{"compound": "MnNbS4", "space_group": "No. 12", "method": "r²SCAN+rVV10", "ħω_p (intraband, unscreened) [eV]": 2.49, "minimum Drude plasma frequency over polarization directions [eV]": 1.08, "ħω of the lowest plasmon [eV]": 7.25, "solar absorptance at zero transmittance [%]": 62, "luminous transmittance of a 10 nm thick film [%]": 37, "hyperbolic bandwidth [eV]": 0.34}
{"compound": "Sr3Mn2O5Cl2", "space_group": "No. 139", "method": "r²SCAN+U", "ħω_p (intraband, unscreened) [eV]": 1.97, "minimum Drude plasma frequency over polarization directions [eV]": 0.09, "ħω of the lowest plasmon [eV]": 1.47, "width of the transparent region above the plasmon frequency [eV]": 0.27, "solar absorptance at zero transmittance [%]": 76, "luminous transmittance of a 10 nm thick film [%]": 81}
{"compound": "Ca3AgGa2", "space_group": "No. 123", "method": "r²SCAN", "ħω_p (intraband, unscreened) [eV]": 5.69, "minimum Drude plasma frequency over polarization directions [eV]": 5.08, "ħω of the lowest plasmon [eV]": 11.12, "−ε1/ε2 at 633 nm": 1.2, "solar absorptance at zero transmittance [%]": 29, "luminous transmittance of a 10 nm thick film [%]": 45}
{"compound": "AuAs2", "space_group": "No. 205", "method": "r²SCAN", "ħω_p (intraband, unscreened) [eV]": 5.02, "ħω of the lowest plasmon [eV]": 17.92, "solar absorptance at zero transmittance [%]": 41, "luminous transmittance of a 10 nm thick film [%]": 17, "mean imaginary part of the interband dielectric function from 800 to 2500 nm": 27}
{"compound": "Ba2InGa7", "space_group": "No. 115", "method": "r²SCAN", "ħω_p (intraband, unscreened) [eV]": 4.07, "minimum Drude plasma frequency over polarization directions [eV]": 2.66, "ħω of the lowest plasmon [eV]": 11.87, "solar absorptance at zero transmittance [%]": 38, "luminous transmittance of a 10 nm thick film [%]": 17, "hyperbolic bandwidth [eV]": 0.00}
{"compound": "NiRh4Pt3", "space_group": "No. 139", "method": "r²SCAN", "ħω_p (intraband, unscreened) [eV]": 6.55, "minimum Drude plasma frequency over polarization directions [eV]": 6.25, "−ε1/ε2 at 633 nm": 0.95, "solar absorptance at zero transmittance [%]": 20, "luminous transmittance of a 10 nm thick film [%]": 13, "hyperbolic bandwidth [eV]": 0.00}
{"compound": "NbRh2Pd2", "space_group": "Cmcm", "method": "r²SCAN", "ħω_p (intraband, unscreened) [eV]": 3.30, "minimum Drude plasma frequency over polarization directions [eV]": 2.85, "ħω of the lowest plasmon [eV]": 9.27, "solar absorptance at zero transmittance [%]": 34, "luminous transmittance of a 10 nm thick film [%]": 10, "hyperbolic bandwidth [eV]": 0.00}
{"compound": "CaPd2Sn2", "space_group": "No. 129", "method": "r²SCAN", "ħω_p (intraband, unscreened) [eV]": 5.26, "minimum Drude plasma frequency over polarization directions [eV]": 3.63, "ħω of the lowest plasmon [eV]": 12.10, "−ε1/ε2 at 633 nm": 1.3, "solar absorptance at zero transmittance [%]": 31, "luminous transmittance of a 10 nm thick film [%]": 46}
{"compound": "NbPd5Zn4", "space_group": "No. 123", "method": "r²SCAN", "ħω_p (intraband, unscreened) [eV]": 5.55, "minimum Drude plasma frequency over polarization directions [eV]": 5.45, "−ε1/ε2 at 633 nm": 0.63, "solar absorptance at zero transmittance [%]": 34, "luminous transmittance of a 10 nm thick film [%]": 30, "hyperbolic bandwidth [eV]": 0.00}
{"compound": "Sr2Ca2Au3", "space_group": "No. 166", "method": "r²SCAN", "ħω_p (intraband, unscreened) [eV]": 3.34, "−ε1/ε2 at 633 nm": 1.8, "solar absorptance at zero transmittance [%]": 35, "luminous transmittance of a 10 nm thick film [%]": 61, "hyperbolic bandwidth [eV]": 0.00}
{"compound": "PdPtAu4", "space_group": "No. 38", "method": "r²SCAN", "ħω_p (intraband, unscreened) [eV]": 6.42, "minimum Drude plasma frequency over polarization directions [eV]": 6.12, "ħω of the lowest plasmon [eV]": 22.80, "−ε1/ε2 at 633 nm": 0.52, "solar absorptance at zero transmittance [%]": 34, "luminous transmittance of a 10 nm thick film [%]": 30}
{"compound": "HfCrCo4", "space_group": "No. 216", "method": "r²SCAN", "ħω_p (intraband, unscreened) [eV]": 3.57, "ħω of the lowest plasmon [eV]": 9.36, "−ε1/ε2 at 633 nm": 0.09, "solar absorptance at zero transmittance [%]": 38, "luminous transmittance of a 10 nm thick film [%]": 18, "mean imaginary part of the interband dielectric function from 800 to 2500 nm": 48}
{"compound": "Pt6AuGa", "space_group": "No. 123", "method": "r²SCAN", "ħω_p (intraband, unscreened) [eV]": 5.69, "minimum Drude plasma frequency over polarization directions [eV]": 5.43, "−ε1/ε2 at 633 nm": 0.39, "solar absorptance at zero transmittance [%]": 30, "luminous transmittance of a 10 nm thick film [%]": 20, "hyperbolic bandwidth [eV]": 0.00}
{"compound": "Y2RhPt", "space_group": "No. 123", "method": "r²SCAN", "ħω_p (intraband, unscreened) [eV]": 5.85, "minimum Drude plasma frequency over polarization directions [eV]": 5.67, "ħω of the lowest plasmon [eV]": 11.35, "−ε1/ε2 at 633 nm": 0.57, "solar absorptance at zero transmittance [%]": 39, "luminous transmittance of a 10 nm thick film [%]": 43}
{"compound": "Zr4GaAl", "space_group": "No. 124", "method": "r²SCAN", "ħω_p (intraband, unscreened) [eV]": 3.70, "minimum Drude plasma frequency over polarization directions [eV]": 3.31, "ħω of the lowest plasmon [eV]": 16.29, "solar absorptance at zero transmittance [%]": 43, "luminous transmittance of a 10 nm thick film [%]": 26, "hyperbolic bandwidth [eV]": 0.00}
{"compound": "Sc3NbPt12", "space_group": "No. 123", "method": "r²SCAN", "ħω_p (intraband, unscreened) [eV]": 3.31, "minimum Drude plasma frequency over polarization directions [eV]": 3.20, "ħω of the lowest plasmon [eV]": 12.26, "solar absorptance at zero transmittance [%]": 42, "luminous transmittance of a 10 nm thick film [%]": 11, "hyperbolic bandwidth [eV]": 0.00}
{"compound": "Ru2TaGe", "space_group": "No. 139", "method": "r²SCAN", "ħω_p (intraband, unscreened) [eV]": 4.35, "minimum Drude plasma frequency over polarization directions [eV]": 2.16, "ħω of the lowest plasmon [eV]": 22.37, "solar absorptance at zero transmittance [%]": 47, "luminous transmittance of a 10 nm thick film [%]": 17, "hyperbolic bandwidth [eV]": 0.69}
{"compound": "LaHfNbIr2", "space_group": "No. 119", "method": "r²SCAN", "ħω_p (intraband, unscreened) [eV]": 3.93, "minimum Drude plasma frequency over polarization directions [eV]": 2.72, "ħω of the lowest plasmon [eV]": 13.07, "solar absorptance at zero transmittance [%]": 46, "luminous transmittance of a 10 nm thick film [%]": 23, "hyperbolic bandwidth [eV]": 0.00}
{"compound": "SrPt2Ge2", "space_group": "No. 129", "method": "r²SCAN", "ħω_p (intraband, unscreened) [eV]": 4.89, "minimum Drude plasma frequency over polarization directions [eV]": 2.83, "ħω of the lowest plasmon [eV]": 14.34, "−ε1/ε2 at 633 nm": 0.86, "solar absorptance at zero transmittance [%]": 35, "luminous transmittance of a 10 nm thick film [%]": 39}
{"compound": "HfCo4Ni", "space_group": "No. 216", "method": "r²SCAN", "ħω_p (intraband, unscreened) [eV]": 3.70, "ħω of the lowest plasmon [eV]": 10.03, "−ε1/ε2 at 633 nm": 0.09, "solar absorptance at zero transmittance [%]": 35, "luminous transmittance of a 10 nm thick film [%]": 20, "mean imaginary part of the interband dielectric function from 800 to 2500 nm": 58}
{"compound": "Ca3Rh7Zn2", "space_group": "No. 166", "method": "r²SCAN", "ħω_p (intraband, unscreened) [eV]": 3.26, "minimum Drude plasma frequency over polarization directions [eV]": 1.81, "ħω of the lowest plasmon [eV]": 9.75, "−ε1/ε2 at 633 nm": 0.57, "solar absorptance at zero transmittance [%]": 31, "luminous transmittance of a 10 nm thick film [%]": 20}
{"compound": "Sc3NiZn2", "space_group": "No. 123", "method": "r²SCAN", "ħω_p (intraband, unscreened) [eV]": 4.80, "minimum Drude plasma frequency over polarization directions [eV]": 4.48, "ħω of the lowest plasmon [eV]": 13.33, "solar absorptance at zero transmittance [%]": 46, "luminous transmittance of a 10 nm thick film [%]": 36, "hyperbolic bandwidth [eV]": 0.00}
{"compound": "PdInGa5", "space_group": "No. 123", "method": "r²SCAN", "ħω_p (intraband, unscreened) [eV]": 8.27, "minimum Drude plasma frequency over polarization directions [eV]": 7.78, "ħω of the lowest plasmon [eV]": 13.24, "−ε1/ε2 at 633 nm": 1.7, "solar absorptance at zero transmittance [%]": 14, "luminous transmittance of a 10 nm thick film [%]": 13}
{"compound": "Ag2MgAlSe4", "space_group": "No. 82", "method": "r²SCAN+rVV10", "ħω_p (intraband, unscreened) [eV]": 1.65, "minimum Drude plasma frequency over polarization directions [eV]": 1.58, "ħω of the lowest plasmon [eV]": 15.07, "solar absorptance at zero transmittance [%]": 80, "luminous transmittance of a 10 nm thick film [%]": 88, "hyperbolic bandwidth [eV]": 0.00}